Simulation summary

- ZnAuAgSiTe4 (I-4): DFT (PBEsol) ΔEf -0.08 eV per atom
- C20H14O2 (P-1), substitutional Cl impurity at the O site (Cl_{O}): r2SCAN+rVV10 with HSE06 band edges (remark: further charges may be stable) unpaired-spin count for q = +1 0.00, unpaired-spin count for q = 0 1
- Ni2O5P (Pnma): HSE06 hybrid DFT calculated minimum direct band gap 0.26 eV
- amorphous tin-germanium-tellurium (12 at.% Sn, 22 at.% Ge and 66 at.% Te): r2SCAN+rVV10 (remark: a learned potential made the glass) mass density ρm 5.681 g/cc, Young's modulus of elasticity 24.158 GPa, average CN 2.760, average nearest-neighbor bond length 2.788 Å, ΔE_form -0.001 eV per atom
- RuMg2Ge2 (C2/m): r2SCAN meta-GGA average net Bader charge per Mg atom 1.59 e, average net Bader charge per Ru atom -1.18 e, average net Bader charge per Ge atom -1.00 e
- ordered Sr0.5Ca0.5O2 (C2), (10-1) surface plane: r2SCAN meta-GGA surface energy per unit area 0.51 J/m2
- ScPdNi2 (P4/mmm), Au substituting for Pd, 1 in 8: DFT (PBEsol) (remark: doubtful: the average over energy may be far from the value at the Fermi level itself, and can even change the other way) spin polarization near EF -19.80 %
- Zr4YC4N (I4/mmm): DFT (PBEsol) mass per unit volume 6.58 g/cc, energy relative to competing phases 42 meV atom⁻¹, N(EF) 0.12 per eV per atom
- Zn2PdSr3 (Pnma): r2SCAN meta-GGA ΔEf -0.37 eV per atom
- Ca2ZnAs2 (Ibam): r2SCAN meta-GGA NN Zn–As separation 2.53 Å, NN Ca–As separation 2.97 Å
- CdZnGe2P4 (I-4): HSE06+D3 ΔEf -0.18 eV per atom
- M-Ta3LiO8, antisite Ta on the Li sublattice (Ta_{Li}), in the growth limit that most favours this defect: r2SCAN with HSE06 band edges (remark: further charges may be stable) defect formation energy at mid-gap -5.36 eV